With r2SCAN+U, we obtain for Ca₄Ni₅Te₃O₁₈ (#15) a formation energy of -1.8 eV atom⁻¹.

With DFT (r2SCAN), we obtain for La12Co5In (Immm) (no spin) a formation energy of -0.1 eV atom⁻¹.

Calculations on rock-salt LaS (#225) with PET-MAD (a learned potential that was trained on r2SCAN), at its own relaxed structure and not DFT's yield a formation energy of -2.4 eV atom⁻¹. When it is measured, the formation enthalpy is -456 kJ/mol, or -2.363 eV/atom (298 K).

With BEEF-vdW, we obtain for Nb₄InZnC₂ (#187) a formation energy of -0.4 eV atom⁻¹.

Calculations on LaInGe₂ (#105) with DFT (r2SCAN) yield a formation energy of -0.5 eV atom⁻¹.

Calculations on ScNpS₃ (#63) with DFT (r2SCAN) yield a formation energy of -2.2 eV atom⁻¹.

With DFT (r2SCAN), we obtain for MoCoPt₆ (#123) (remark: not the ground state; doubtful: it includes the strain energy of another functional's geometry) a formation energy of -0.2 eV atom⁻¹.

With SCAN, we obtain for ordered Hg₀.₂Zn₀.₈S₀.₆Se₀.₄ (#44) (remark: doubtful: it includes the strain energy of another functional's geometry) a formation energy of -0.7 eV atom⁻¹.